optB88-vdW gives Ca2Pt5AuAl4 [Cmmm] (+1.5% uniaxial strain along [001]) a uniaxial stress, positive in tension of 3.048 GPa.